crystal & space group & case & functional & remark & top optical phonon [cm⁻¹] \\
\hline
tetragonal calcium ruthenium phosphide CaRuP & P4/nmm & - & PET-OMAD-S (machine-learned potential) & without LO-TO splitting & 352 \\
rhombohedral bismuth zinc iron oxide Bi₂ZnFeO₆ & R3 & - & r2SCAN+U & without LO-TO splitting & 593 \\
NbRuSi & P4/nmm & - & hybrid DFT (HSE06) & without LO-TO splitting & 378 \\
monoclinic HfTeSe & C2/m & pressure: 4 GPa & r2SCAN+D3(BJ) & without LO-TO splitting & 218 \\
Hf4TiC5 & I4/m & - & DFT (r2SCAN) & without LO-TO splitting & 661 \\
orthorhombic potassium palladium selenide K₂PdSe₂ & Immm & - & r2SCAN+rVV10 & without LO-TO splitting & 234 \\
cubic HfRuIrAl intermetallic & F4̄3m & - & PET-OMAD-S (machine-learned potential) & without LO-TO splitting & 286 \\
tetragonal lead gallium aluminum sulfide PbGaAlS₄ & P4/nbm & - & DFT (LDA) & without LO-TO splitting & 474 \\
hexagonal potassium indium oxide KInO₂ & P6₃/mmc & (112̄0) plane strained biaxially by +2% & DFT (r2SCAN) & without LO-TO splitting & 505 \\
cubic strontium boride (SrB₆) & Pm3̄m & - & DFT (r2SCAN) & without LO-TO splitting & 1215 \\
tetragonal barium indium telluride BaIn₂Te₄ & I422 & - & r2SCAN+rVV10 & without LO-TO splitting & 194 \\
monoclinic lead cadmium sulfide Pb₅CdS₆ & C2/m & - & DFT-PBEsol & without LO-TO splitting & 243 \\
tetragonal tungsten titanium silicide WTiSi₄ & P4/nmm & - & DFT-PBEsol & without LO-TO splitting & 418 \\
YSi2 & P6/mmm & - & optB88-vdW & without LO-TO splitting & 377 \\
HfRhIn5 & P4/mmm & - & DFT (r2SCAN) & without LO-TO splitting & 197 \\
C8H10N2O3 & Cc & at 4 GPa & rVV10 & without LO-TO splitting & 3239 \\